Computed values

CeCu3Mn4O12 in #204 by DFT-r2SCAN => conventional cell volume (40 atoms) 388.0 Å³
NaCaTi2W2Co4GeAs5 in #6 by DFT-r2SCAN => cell volume 277.0 Å³, number of atoms in the cell 16
Ti8CN in Fm-3m by OFR2 => conventional cell volume (Z = 4) 582.1 Å³
SiGe4C3 in #121 by DFT-r2SCAN => cell volume 225.2 Å³, number of atoms in the cell 16
PtSb2 in #225 by WC => unit-cell volume 282.9 Å³, number of atoms in the cell 12, volume per atom 23.57 Å³
GeSi2O6 in #5 by DFT (LDA) => unit cell volume (Z = 2) 211.6 Å³, volume per atom 11.75 Å³
chalcopyrite CdSiSb2 by DFT-r2SCAN => unit cell volume (Z = 4) 485.3 Å³
Ga4Al2PSb5 in P3m1 by MACE-MPA-0 (machine-learned potential) => unit cell volume 340.3 Å³, number of atoms in the cell 12, volume per atom 28.36 Å³
ZrPb2CGe2 in #119 by GAM => unit cell volume (12 atoms) 304.0 Å³, volume per atom 25.34 Å³
BiNbO4 in #15 by DFT-r2SCAN => volume of the conventional unit cell (24 atoms) 316.1 Å³, volume per atom 13.17 Å³
HfSn3S5Se3 in Pm by MACE-MPA-0+D3(BJ) (machine-learned potential) => cell volume V (12 atoms) 277.8 Å³
Cu4PbP10 in #160 by DFT-PBEsol => unit-cell volume (hexagonal axes, 45 atoms) 818.2 Å³
KTaO3 in Pm-3m by r2SCAN+rVV10 => unit-cell volume (5 atoms) 63.10 Å³
In4PAs3 in #25 by vdW-DF-cx => conventional cell volume 227.1 Å³, number of formula units Z 1
GdTbCu2O2Te2 in #99 by DFT-r2SCAN => conventional cell volume 150.6 Å³, number of atoms in the cell 8
LaPtCd2 in #63 by DFT-r2SCAN => cell volume (16 atoms) 373.4 Å³
In6S7 in #11 by BEEF-vdW => conventional cell volume 641.4 Å³, number of atoms in the cell 26
Ag3Ga2P3 in #6 by r2SCAN+rVV10 => cell volume (80 atoms) 1509 Å³, volume per atom 18.86 Å³
Y2CoGe6 in #38 by DFT-r2SCAN => unit cell volume (18 atoms) 344.7 Å³
TiTa4NbC6 in #156 by DFT-PBEsol => unit cell volume 129.5 Å³, number of atoms in the cell 12
InAl2P2As in #156 by DFT-PBEsol => conventional cell volume 137.2 Å³, number of atoms in the cell 6, volume per atom 22.87 Å³
KTl2Br3 in #71 by PET-OMat-S (machine-learned potential) => cell volume 462.2 Å³, number of atoms in the cell 12, volume per atom 38.52 Å³
NbV4W5 in #123 by SevenNet-0 (machine-learned potential) => unit cell volume 153.4 Å³, number of formula units Z 1, volume per atom 15.34 Å³
Mg4SnSiO8 in #156 by rigid-ion Morse (force field) => cell volume 163.2 Å³, number of atoms in the cell 14, volume per atom 11.66 Å³